Simulation summary

With MACE-MPA-0 (machine-learned potential), we obtain for Cu2TlS2 (I4/mmm) a cell volume of 199.8 Å³ and a number of formula units Z of 2.
Calculations on trigonal GaSeBr (P3m1) with HSE06+D3 yield a cell volume (Z = 1) of 80.07 Å³.
Calculations on Ca3LaFe4C4 (I4mm) with GGA-PBEsol yield a cell volume (Z = 2) of 380.5 Å³ and a volume per atom of 15.85 Å³.
With r²SCAN, we obtain for triclinic CsHf4Ta2N9 (P-1) a cell volume of 270.1 Å³ and a number of formula units Z of 1.
Calculations on trigonal AlGeTe3 (P-31m) with optB86b-vdW yield a cell volume (10 atoms) of 299.6 Å³.
With PBE+D3(BJ), we obtain for rhombohedral Sb2Te3 (antimony tritelluride) (R-3m) a cell volume (hexagonal axes) of 471.7 Å³, a number of formula units Z of 3 and a volume per atom of 31.45 Å³.
Calculations on orthorhombic Y2Re4SiGeC2 (Amm2) with GGA-PBEsol yield a cell volume of 310.5 Å³ and a number of formula units Z of 2.
Calculations on orthorhombic La2CuGa (Pmm2) with mBEEF yield a cell volume (4 atoms) of 95.52 Å³.